DFT results

Crystal; Space group; Functional; Remark; Result
CrFe5Pt6; Cmmm; DFT (r2SCAN); -; unit cell volume (Z = 2) 335.8 Å³
YHf2In4; I4/mmm; r2SCAN+rVV10; -; "unit-cell volume 324.4 Å³; number of atoms in the cell 14; volume per atom 23.17 Å³"
Au5Zn; P-62m; DFT (PBEsol); -; "unit cell volume 99.13 Å³; number of formula units Z 1"
TiN (titanium(III) nitride); -; SCAN; -; volume of the unit cell (8 atoms) 75.97 Å³
CuAl2S3Br; Cm; PET-MAD-S 1.6 (machine-learned potential); -; unit-cell volume (Z = 2) 299.6 Å³
CaCuGeH; P4/nmm; DFT (PBEsol); -; unit cell volume (Z = 2) 120.3 Å³
Hg6S5Se; P31m; DFT (r2SCAN); doubtful: two programs disagree under PBEsol; unit cell volume (Z = 1) 319.4 Å³
K2Li2SrP2; R-3m; DFT (r2SCAN); -; conventional cell volume (hexagonal axes, Z = 3) 642.8 Å³
wurtzite mercury(II) telluride; P6_3mc; DFT (PBEsol); -; "volume of the unit cell 138.1 Å³; number of atoms in the cell 4"
TmCuSi; P63/mmc; DFT (r2SCAN); -; "unit cell volume 106.4 Å³; number of atoms in the cell 6"
Y2Cu2Ge3; Cmcm; DFT (r2SCAN); -; "unit cell volume 508.5 Å³; number of atoms in the cell 28"
ferroelectric lithium metatantalate; -; PET-OMat-S (machine-learned potential); -; unit cell volume (hexagonal axes, 30 atoms) 324.6 Å³
Sc2MnFe3; R-3m; DFT (r2SCAN); -; "conventional cell volume (hexagonal axes) 268.6 Å³; number of formula units Z 3; volume per atom 14.92 Å³"
In2AlGaS6; R3; DFT (PBE); -; "conventional cell volume (hexagonal axes) 610.0 Å³; number of formula units Z 3"
Hf3SnSe8; P-3m1; rVV10; -; volume of the conventional unit cell (Z = 1) 316.1 Å³
Ba2Cr2V3O9; P4/mmm; DFT (PBE); -; "unit cell volume 181.9 Å³; number of atoms in the cell 16; volume per atom 11.37 Å³"
Ba2BiNbO6; P4/mmm; MACE-MPA-0 (machine-learned potential); -; "volume of the conventional unit cell 163.8 Å³; number of formula units Z 1"
Co2N (dicobalt nitride); P-31m; DFT (r2SCAN); -; "cell volume V 79.89 Å³; number of atoms in the cell 9; volume per atom 8.876 Å³"
K3Ta2AsSe11; Cc; r2SCAN+D3; -; "unit cell volume 1873 Å³; number of atoms in the cell 68"
NaPS3; P2_1/m; DFT (r2SCAN); -; "cell volume 482.2 Å³; number of formula units Z 4"
CsPb6; Fm-3; DFT (PBE); -; unit cell volume (56 atoms) 2984 Å³
Sn4S5Se3; Cm; SevenNet-l3i5 (machine-learned potential); -; cell volume V (24 atoms) 623.1 Å³
Li2YAg; F-43m; PET-OMAD-S (machine-learned potential); -; unit cell volume (Z = 4) 323.6 Å³
HfNiSi2; P4/mmm; LAK; -; "cell volume V 57.38 Å³; number of atoms in the cell 4"
double perovskite cesium sodium scandium chloride; -; DFT (r2SCAN); -; "unit cell volume 1161 Å³; number of formula units Z 4; volume per atom 29.03 Å³"
C10H7Cl2NO3S; P-1; rVV10; -; conventional cell volume (48 atoms) 570.1 Å³
NdCoSb2; P4/nmm; DFT (PBEsol); -; "unit-cell volume 178.7 Å³; number of formula units Z 2"
In2Ga2PSb3; Cm; DFT (PBEsol); -; "unit-cell volume 465.4 Å³; number of formula units Z 2"
HfNi5Al4; P4/mmm; DFT (r2SCAN); -; "cell volume V 125.1 Å³; number of atoms in the cell 10"
Pt3Cu; Cmmm; EAM (force field); -; unit cell volume (8 atoms) 111.4 Å³
BaTiSO2; P4/mmm; BLYP; -; "unit cell volume 86.08 Å³; number of formula units Z 1"
SbSeO; I4/mmm; MS0; -; "unit-cell volume 230.7 Å³; number of formula units Z 4; volume per atom 19.22 Å³"